1. Th3P2N2 (#166): DFT-r2SCAN volume of the conventional unit cell (hexagonal axes) 454.6 Å³, number of atoms in the cell 21
2. Ga2AlInAs2BiSb (#6): DFT-PBEsol volume of the unit cell (Z = 1) 221.5 Å³
3. Al4P2AsSb (#25): DFT-HSE06 unit cell volume 184.7 Å³, number of formula units Z 1, volume per atom 23.08 Å³
4. Co5Al3 (#229): DFT-PBEsol conventional cell volume 177.5 Å³, number of atoms in the cell 16
5. Pb3ZnSe3Te (Pm): DFT-PBEsol volume of the conventional unit cell 267.6 Å³, number of formula units Z 1, volume per atom 33.45 Å³
6. Rh2VSn (#139): DFT-PBE unit cell volume (Z = 2) 123.2 Å³, volume per atom 15.40 Å³
7. Cr4In (#2): MACE-MPA-0 (machine-learned potential) conventional cell volume (5 atoms) 68.26 Å³
8. CaWO4 (P2/c): DFT-PBEsol cell volume V (Z = 2) 152.2 Å³
9. ZrTiTa2Ir4Si4 (#6): DFT-PBE cell volume V 182.2 Å³, number of formula units Z 1
10. C10H14Cl2MnN2O2 (#2): r²SCAN+rVV10 volume of the conventional unit cell (Z = 1) 308.8 Å³, volume per atom 9.960 Å³
11. LaMn2In2B (#123): DFT-r2SCAN unit cell volume (6 atoms) 116.4 Å³
12. NbVSi (#62): PET-OMat-S (machine-learned potential) volume of the unit cell 178.9 Å³, number of atoms in the cell 12
13. Eu2Cu2RuP4 (Ibam): PBE+U unit-cell volume 650.5 Å³, number of formula units Z 4
14. C6H13ClN2 (#36): MACE-MPA-0+D3(BJ) (machine-learned potential) unit cell volume 819.9 Å³, number of atoms in the cell 88, volume per atom 9.317 Å³
15. Ti2CuAl (#156): DFT-r2SCAN unit cell volume 61.70 Å³, number of atoms in the cell 4, volume per atom 15.43 Å³
16. Sr2Mg2PdPtSi4 (#21): PET-OMat-S (machine-learned potential) unit cell volume 396.6 Å³, number of formula units Z 2, volume per atom 19.83 Å³